Simulation summary

Mobile holes (h⁺) in orthorhombic tantalum(V) oxide (space group Pmma) was studied in HSE06 + spin-orbit coupling, where its max. power factor/τ (T = 300 K) equals 6.3 ×10¹⁰ W/(m K² s), its max. power factor/τ (T = 600 K) equals 18 ×10¹⁰ W/(m K² s) and its max. power factor/τ (T = 900 K) equals 33 ×10¹⁰ W/(m K² s).
Within r2SCAN + spin-orbit coupling, electron transport in monoclinic Ag2Al2Te3S (space group C2) is found to have a max. power factor/τ (T = 300 K) of 2.0 ×10¹⁰ W/(m K² s), a max. power factor/τ (T = 600 K) of 8.2 ×10¹⁰ W/(m K² s) and a max. power factor/τ (T = 900 K) of 19 ×10¹⁰ W/(m K² s).
Within HSE06 + spin-orbit coupling, holes in BaB2O4 (space group R3c) (remark: The holes are so heavy that they may hop rather than move in bands, which the calculation assumes) is found to have a max. power factor/τ (T = 300 K) of 5.2 ×10¹⁰ W/(m K² s), a max. power factor/τ (T = 600 K) of 4.3 ×10¹⁰ W/(m K² s) and a max. power factor/τ (T = 900 K) of 3.8 ×10¹⁰ W/(m K² s).
Within r2SCAN + spin-orbit coupling, electron transport in tetragonal KTlCl4 (space group I41/a) is found to have a max. power factor/τ (T = 300 K) of 3.6 ×10¹⁰ W/(m K² s), a max. power factor/τ (T = 600 K) of 8.6 ×10¹⁰ W/(m K² s) and a max. power factor/τ (T = 900 K) of 13 ×10¹⁰ W/(m K² s).
Holes in Sr4CaS5 (space group I4/mmm) was studied in HSE06 + spin-orbit coupling, where its max. power factor/τ (T = 300 K) equals 7.5 ×10¹⁰ W/(m K² s), its max. power factor/τ (T = 600 K) equals 24 ×10¹⁰ W/(m K² s) and its max. power factor/τ (T = 900 K) equals 45 ×10¹⁰ W/(m K² s).
Within HSE06 + spin-orbit coupling, electron transport in L-antimony(III) oxide fluoride (space group Pnma) is found to have a max. power factor/τ (T = 300 K) of 8.1 ×10¹⁰ W/(m K² s), a max. power factor/τ (T = 600 K) of 27 ×10¹⁰ W/(m K² s) and a max. power factor/τ (T = 900 K) of 52 ×10¹⁰ W/(m K² s).
Within r2SCAN + spin-orbit coupling, electrons in MgZnS2 (space group Pmn21) is found to have a max. power factor/τ (T = 300 K) of 2.0 ×10¹⁰ W/(m K² s), a max. power factor/τ (T = 600 K) of 5.5 ×10¹⁰ W/(m K² s) and a max. power factor/τ (T = 900 K) of 12 ×10¹⁰ W/(m K² s).
Within r2SCAN + spin-orbit coupling, holes in P2S7 (space group P21/c) is found to have a max. power factor/τ (T = 300 K) of 7.2 ×10¹⁰ W/(m K² s), a max. power factor/τ (T = 600 K) of 9.6 ×10¹⁰ W/(m K² s) and a max. power factor/τ (T = 900 K) of 11 ×10¹⁰ W/(m K² s).
Within r2SCAN + spin-orbit coupling, electron transport in rhombohedral ZnAlAsSe (space group R3m) is found to have a maximum power factor per unit relaxation time (PF/τ) for Seebeck magnitudes ≥ 100 μV/K at 300 K of 1.5 ×10¹⁰ W/(m K² s) and a maximum power factor per unit relaxation time (PF/τ) for Seebeck magnitudes ≥ 100 μV/K at 600 K of 4.6 ×10¹⁰ W/(m K² s).
Electron transport in rhombohedral Rb2PbCr2O8 (space group R-3m) was studied in HSE06 + spin-orbit coupling, where its max. power factor/τ (T = 300 K) equals 7.8 ×10¹⁰ W/(m K² s), its max. power factor/τ (T = 600 K) equals 15 ×10¹⁰ W/(m K² s) and its max. power factor/τ (T = 900 K) equals 21 ×10¹⁰ W/(m K² s).
Mobile holes (h⁺) in tetragonal CuGaSiSe4 (space group I-4) was studied in r2SCAN + spin-orbit coupling, where its max. power factor/τ (T = 300 K) equals 39 ×10¹⁰ W/(m K² s), its max. power factor/τ (T = 600 K) equals 52 ×10¹⁰ W/(m K² s) and its max. power factor/τ (T = 900 K) equals 52 ×10¹⁰ W/(m K² s).
Holes in Ba4Bi2O (space group I4mm) was studied in r2SCAN + spin-orbit coupling (remark: The undoped crystal's own electrons and holes change the coefficient by 10 μV/K or more up to 10¹⁸ per cm³ at 600 K and up to 10¹⁹ at 900 K, and the second set's often at heavier doping and lower temperature too. Those values hang on the gap, and on giving electrons and holes the same relaxation time. r2SCAN usually makes a gap too narrow. HSE06 gives these bands a gap of 0.49 eV), where its max. power factor/τ (T = 300 K) equals 3.3 ×10¹⁰ W/(m K² s), its max. power factor/τ (T = 600 K) equals 7.5 ×10¹⁰ W/(m K² s) and its max. power factor/τ (T = 900 K) equals 11 ×10¹⁰ W/(m K² s).
Mobile holes (h⁺) in rhombohedral Zr2Ru3Sb2 (space group R3m) was studied in HSE06 + spin-orbit coupling, where its max. power factor/τ (T = 300 K) equals 7.6 ×10¹⁰ W/(m K² s), its max. power factor/τ (T = 600 K) equals 24 ×10¹⁰ W/(m K² s) and its max. power factor/τ (T = 900 K) equals 43 ×10¹⁰ W/(m K² s).
Within HSE06 + spin-orbit coupling, mobile holes (h⁺) in monoclinic Ba2Cu2S3 (space group C2/m) is found to have a max. power factor/τ (T = 300 K) of 8.9 ×10¹⁰ W/(m K² s), a max. power factor/τ (T = 600 K) of 26 ×10¹⁰ W/(m K² s) and a max. power factor/τ (T = 900 K) of 42 ×10¹⁰ W/(m K² s).
Electron transport in monoclinic La3RuI3 (space group P21/m) was studied in HSE06 + spin-orbit coupling, where its max. power factor/τ (T = 300 K) equals 27 ×10¹⁰ W/(m K² s), its max. power factor/τ (T = 600 K) equals 28 ×10¹⁰ W/(m K² s) and its max. power factor/τ (T = 900 K) equals 17 ×10¹⁰ W/(m K² s).
Within HSE, holes in NdAlO3 (space group R-3c) is found to have a max. power factor/τ (T = 300 K) of 29 ×10¹⁰ W/(m K² s), a max. power factor/τ (T = 600 K) of 59 ×10¹⁰ W/(m K² s) and a max. power factor/τ (T = 900 K) of 75 ×10¹⁰ W/(m K² s).
Electron transport in orthorhombic YNbPd2Sn2 (space group Pmn21) was studied in HSE06 + spin-orbit coupling, where its max. power factor/τ (T = 300 K) equals 9.2 ×10¹⁰ W/(m K² s), its max. power factor/τ (T = 600 K) equals 25 ×10¹⁰ W/(m K² s) and its max. power factor/τ (T = 900 K) equals 40 ×10¹⁰ W/(m K² s).
Within r2SCAN + spin-orbit coupling, mobile holes (h⁺) in orthorhombic HgZnTe2 (space group Pmn21) (remark: The undoped crystal's own electrons and holes change the coefficient by 10 μV/K or more up to 10¹⁸ per cm³ at 600 K and up to 10¹⁹ at 900 K, and the second set's often at heavier doping and lower temperature too. Those values, of which some even have their sign reversed, hang on the gap, and on giving electrons and holes the same relaxation time. r2SCAN usually makes a gap too narrow. HSE06 gives these bands a gap of 0.72 eV) is found to have a max. power factor/τ (T = 300 K) of 3.4 ×10¹⁰ W/(m K² s), a max. power factor/τ (T = 600 K) of 11 ×10¹⁰ W/(m K² s) and a max. power factor/τ (T = 900 K) of 21 ×10¹⁰ W/(m K² s).
Electrons in ZnSb2F12 (space group P-1) was studied in r2SCAN + spin-orbit coupling, where its max. power factor/τ (T = 300 K) equals 3.4 ×10¹⁰ W/(m K² s), its max. power factor/τ (T = 600 K) equals 9.2 ×10¹⁰ W/(m K² s) and its max. power factor/τ (T = 900 K) equals 16 ×10¹⁰ W/(m K² s).
Within r2SCAN + spin-orbit coupling, electron transport in alpha-lithium boronitride is found to have a max. power factor/τ (T = 300 K) of 11 ×10¹⁰ W/(m K² s), a max. power factor/τ (T = 600 K) of 29 ×10¹⁰ W/(m K² s) and a max. power factor/τ (T = 900 K) of 57 ×10¹⁰ W/(m K² s).
Within r2SCAN + spin-orbit coupling, electron transport in cubic TaRuAs (space group F-43m) (remark: The undoped crystal's own electrons and holes change the coefficient by 10 μV/K or more up to 10¹⁸ per cm³ at 900 K, and the second set's often at heavier doping and lower temperature too. Those values hang on the gap, and on giving electrons and holes the same relaxation time. r2SCAN usually makes a gap too narrow. HSE06 gives these bands a gap of 1.32 eV) is found to have a maximum power factor per unit relaxation time (PF/τ) for Seebeck magnitudes ≥ 100 μV/K at 300 K of 8.6 ×10¹⁰ W/(m K² s) and a maximum power factor per unit relaxation time (PF/τ) for Seebeck magnitudes ≥ 100 μV/K at 600 K of 48 ×10¹⁰ W/(m K² s).
Within r2SCAN + spin-orbit coupling, electron transport in tetragonal PtSnO4 (space group I41md) (remark: The undoped crystal's own electrons and holes change the coefficient by 10 μV/K or more up to 10¹⁸ per cm³ at 900 K, and the second set's often at heavier doping and lower temperature too. Those values hang on the gap, and on giving electrons and holes the same relaxation time. r2SCAN usually makes a gap too narrow. HSE06 gives these bands a gap of 2.63 eV) is found to have a max. power factor/τ (T = 300 K) of 11 ×10¹⁰ W/(m K² s), a max. power factor/τ (T = 600 K) of 29 ×10¹⁰ W/(m K² s) and a max. power factor/τ (T = 900 K) of 41 ×10¹⁰ W/(m K² s).
Within r2SCAN + spin-orbit coupling, mobile holes (h⁺) in monoclinic BaSn2O3 (space group C2/c) is found to have a max. power factor/τ (T = 300 K) of 10 ×10¹⁰ W/(m K² s), a max. power factor/τ (T = 600 K) of 22 ×10¹⁰ W/(m K² s) and a max. power factor/τ (T = 900 K) of 35 ×10¹⁰ W/(m K² s).
Within HSE06 + spin-orbit coupling, electrons in CaAg2SiTe4 (space group I-42m) is found to have a maximum power factor per unit relaxation time (PF/τ) for Seebeck magnitudes ≥ 100 μV/K at 300 K of 5.1 ×10¹⁰ W/(m K² s).
Electron transport in monoclinic As2Se2S (space group C2/m) was studied in HSE06 + spin-orbit coupling, where its max. power factor/τ (T = 300 K) equals 8.1 ×10¹⁰ W/(m K² s), its max. power factor/τ (T = 600 K) equals 19 ×10¹⁰ W/(m K² s) and its max. power factor/τ (T = 900 K) equals 36 ×10¹⁰ W/(m K² s).
Within r2SCAN + spin-orbit coupling, mobile holes (h⁺) in monoclinic Ag2ZrTe3 (space group C2/m) (remark: The undoped crystal's own electrons and holes change the coefficient by 10 μV/K or more up to 10¹⁹ per cm³ at 600 K and up to 10²⁰ at 900 K, and the second set's often at heavier doping and lower temperature too. Those values hang on the gap, and on giving electrons and holes the same relaxation time. r2SCAN usually makes a gap too narrow) is found to have a max. power factor/τ (T = 300 K) of 6.9 ×10¹⁰ W/(m K² s), a max. power factor/τ (T = 600 K) of 20 ×10¹⁰ W/(m K² s) and a max. power factor/τ (T = 900 K) of 33 ×10¹⁰ W/(m K² s).
Within HSE06 + spin-orbit coupling, electrons in Sb2O3 (space group Pccn) is found to have a max. power factor/τ (T = 300 K) of 5.5 ×10¹⁰ W/(m K² s), a max. power factor/τ (T = 600 K) of 16 ×10¹⁰ W/(m K² s) and a max. power factor/τ (T = 900 K) of 29 ×10¹⁰ W/(m K² s).
Within r2SCAN + spin-orbit coupling, electron transport in orthorhombic HgZnSe2 (space group Pmn21) (remark: The undoped crystal's own electrons and holes change the coefficient by 10 μV/K or more up to 10¹⁸ per cm³ at 600 K and up to 10¹⁸ at 900 K, and the second set's often at heavier doping and lower temperature too. Those values hang on the gap, and on giving electrons and holes the same relaxation time. r2SCAN usually makes a gap too narrow) is found to have a max. power factor/τ (T = 300 K) of 0.81 ×10¹⁰ W/(m K² s), a max. power factor/τ (T = 600 K) of 2.3 ×10¹⁰ W/(m K² s) and a max. power factor/τ (T = 900 K) of 4.4 ×10¹⁰ W/(m K² s).
Within HSE06 + spin-orbit coupling, mobile holes (h⁺) in rhombohedral bismuth sulphate (space group R-3) (remark: The holes are so heavy that they may hop rather than move in bands, which the calculation assumes) is found to have a max. power factor/τ (T = 300 K) of 8.8 ×10¹⁰ W/(m K² s), a max. power factor/τ (T = 600 K) of 9.2 ×10¹⁰ W/(m K² s) and a max. power factor/τ (T = 900 K) of 10 ×10¹⁰ W/(m K² s).
Within HSE06 + spin-orbit coupling, mobile holes (h⁺) in jervisite (NaScSi2O6) is found to have a max. power factor/τ (T = 300 K) of 6.1 ×10¹⁰ W/(m K² s), a max. power factor/τ (T = 600 K) of 15 ×10¹⁰ W/(m K² s) and a max. power factor/τ (T = 900 K) of 20 ×10¹⁰ W/(m K² s).
Electron transport in triclinic BaZnSi3O8 (space group P-1) was studied in HSE06 + spin-orbit coupling, where its max. power factor/τ (T = 300 K) equals 2.9 ×10¹⁰ W/(m K² s), its max. power factor/τ (T = 600 K) equals 8.0 ×10¹⁰ W/(m K² s) and its max. power factor/τ (T = 900 K) equals 14 ×10¹⁰ W/(m K² s).
Within HSE06 + spin-orbit coupling, electron transport in orthorhombic LaMg2NbN4 (space group Pmn21) is found to have a max. power factor/τ (T = 300 K) of 6.0 ×10¹⁰ W/(m K² s), a max. power factor/τ (T = 600 K) of 16 ×10¹⁰ W/(m K² s) and a max. power factor/τ (T = 900 K) of 28 ×10¹⁰ W/(m K² s).